trigonal Mo3ReS5Se3 (space group P3m1, no. 156) was studied in PBE+D3(BJ), where its cell volume V equals 218.1 Å³ and its number of formula units Z equals 1.
Within r²SCAN, orthorhombic PaNbO5 (space group P222_1, no. 17) is found to have a conventional cell volume of 201.6 Å³ and a number of atoms in the cell of 14.
C10H12N4O5Te (space group P1) was studied in r²SCAN+D3(BJ), where its volume of the unit cell (Z = 1) equals 304.8 Å³ and its volume per atom equals 9.525 Å³.
tetragonal Al5P3Sb2 (space group I-4m2, no. 119) was studied in PET-OMAD-S (machine-learned potential), where its cell volume V equals 471.6 Å³, its number of formula units Z equals 2 and its volume per atom equals 23.58 Å³.
hexagonal Ba4Ge3S9Cl2 (space group P6_3, no. 173) was studied in GGA-PBE, where its volume of the conventional unit cell (36 atoms) equals 1057 Å³ and its volume per atom equals 29.36 Å³.
Within r²SCAN, tetragonal W2AlB2 (space group P4/mbm, no. 127) is found to have a unit cell volume of 108.4 Å³, a number of formula units Z of 2 and a volume per atom of 10.84 Å³.
Within revPBE+D3, C15 YIr2 (space group Fd-3m) is found to have a unit cell volume of 419.0 Å³, a number of formula units Z of 8 and a volume per atom of 17.46 Å³.
Within GGA-PBEsol, tetragonal CoNiAl2 (space group P4/mmm, no. 123) is found to have a cell volume V of 45.99 Å³, a number of formula units Z of 1 and a volume per atom of 11.50 Å³.
orthorhombic CsAgO (space group Cmcm, no. 63) was studied in GGA-PBEsol, where its conventional cell volume (Z = 4) equals 349.8 Å³.
triclinic C4H12I4N2 (space group P-1, no. 2) was studied in HSE, where its unit-cell volume (22 atoms) equals 355.5 Å³.
Within PET-OMAD-S (machine-learned potential), monoclinic ZrAlNb2C3 (space group Cm, no. 8) is found to have a cell volume V (Z = 2) of 177.2 Å³ and a volume per atom of 12.66 Å³.
hexagonal LaSeF (space group P-6m2, no. 187) was studied in GGA-PBEsol, where its cell volume V (3 atoms) equals 61.99 Å³ and its volume per atom equals 20.66 Å³.
rhombohedral MgScCo3Ni (space group R3m, no. 160) was studied in PET-OMat-S (machine-learned potential), where its conventional cell volume (hexagonal axes) equals 241.7 Å³ and its number of formula units Z equals 3.
Within GGA-PBEsol, rhombohedral V3PtS7Te (space group R3m, no. 160) is found to have a conventional cell volume (hexagonal axes, 36 atoms) of 647.6 Å³.
Within GGA-PBEsol, hexagonal InAl2C (space group P6_3/mmc, no. 194) is found to have a cell volume V (Z = 2) of 117.5 Å³.
tetragonal LuBiAl2O6 (space group P4/mmm, no. 123) was studied in SevenNet-l3i5 (machine-learned potential), where its unit cell volume (10 atoms) equals 104.2 Å³.